DFT results

PBEsol gives LuAlO3 [P63/mmc] a conventional cell volume (10 atoms) of 112.6 Å³. r²SCAN predicts that TbNi2Si2 [I4/mmm] has a unit cell volume of 148.3 Å³ and a number of formula units Z of 2. MACE-MPA-0 (machine-learned potential) predicts that gallium phosphide [P4_2/mnm] has a volume of the conventional unit cell of 175.4 Å³, a number of atoms in the cell of 8 and a volume per atom of 21.93 Å³. r2SCAN+rVV10 gives Cu2Sb2S5 [C2/m] a cell volume of 389.3 Å³ and a number of formula units Z of 2. r²SCAN gives PtZnGe2 [P-3m1] a volume of the unit cell of 71.38 Å³, a number of atoms in the cell of 4 and a volume per atom of 17.84 Å³. SOGGA gives Sr2TiSnO6 [C2/m] a cell volume of 249.3 Å³, a number of formula units Z of 2 and a volume per atom of 12.47 Å³. r²SCAN gives Ti2TaAuC2 [P63/mmc] a unit-cell volume (Z = 2) of 155.4 Å³. SevenNet-l3i5 (machine-learned potential) gives NbWGe2Si2 [C2/m] a cell volume (Z = 2) of 179.9 Å³ and a volume per atom of 14.99 Å³. HSE06 gives NaLi2Ta3O6 [Cm] a unit-cell volume (24 atoms) of 242.4 Å³. PET-OMAD-S+D3(BJ) (machine-learned potential) gives C6H12Se2 [P-1] a volume of the unit cell of 388.2 Å³ and a number of atoms in the cell of 40. PBEsol predicts that CoPd [P-6m2] has a unit cell volume (Z = 4) of 102.0 Å³. PBE gives pyrite-type PtSb2 [Pa-3] a unit cell volume (12 atoms) of 284.5 Å³.